Ag3SbS4 (space group P-43m, no. 215) by DFT (r2SCAN) -> magnetic moment 0.00 μB/formula unit
CuCrO2 (space group Cmcm, no. 63) by SOGGA -> total magnetic moment 0.00 μB per formula unit
Ti5Ag4 (space group P4/nmm, no. 129) by DFT (r2SCAN) -> total magnetic moment 0.00 μB/formula unit
Na2Sn2Se3 (space group P21/c, no. 14) by DFT (r2SCAN) -> net moment 0.00 μB/formula unit
Mn3Co4Al (space group Im-3m, no. 229) by DFT (r2SCAN) -> net magnetic moment per formula unit 12.09 μB
Cs2SnO2Se (space group Cmcm, no. 63) by r²SCAN+rVV10 -> magnetic moment 0.00 μB/formula unit
Ba13B66 (space group Amm2, no. 38) by r²SCAN+rVV10 -> net moment 0.00 μB/formula unit
MnZn12 (space group Im-3) by DFT (r2SCAN) (remark: another spin order may be lower) -> net moment 3.50 μB/formula unit
MnRhCoGe (space group F-43m) by DFT-LDA -> net moment per formula unit 4.95 μB
MgHfBi2 (space group P-3m1, no. 164) by DFT (r2SCAN) -> magnetic moment 0.00 μB per formula unit
MgV2O4 (space group I41/amd) by DFT (r2SCAN) -> net magnetic moment 0.00 μB/formula unit
Pb4SbP3 (space group P-3, no. 147) by r²SCAN+rVV10 -> total spin moment 0.00 μB/formula unit